DFT results

When Bi2Mg2Sr [P-3m1] is calculated with r²SCAN+rVV10 with HSE06 band edges, the p-type limit of EF − EV is -0.32 eV and the depth of the n-type pinning level below EC is -0.32 eV. We ran LAK on YMg2SbO6 [R3] and found that its me* is 0.45 m_e. When HfMnIr2 [P4/mmm] is calculated with r2SCAN meta-GGA, the distance between the nearest hafnium and iridium atoms is 2.75 Å and the distance between the nearest manganese and iridium atoms is 2.75 Å. We ran r²SCAN+rVV10 on Bi2Sr2Ba2Se [I4/mmm] and found that its V/N is 41.8 Å3/atom.